A sheet of Ge3As2P (C2/m) (1 layer) was studied in r2SCAN+rVV10, where its surface electron affinity χ equals 3.79 eV.

Within r²SCAN, a (010)-oriented surface of RbSbBrF3 (P-1, no. 2) (F termination above Rb, from the bulk band edges) is found to have a surface electron affinity χ of 2.29 eV.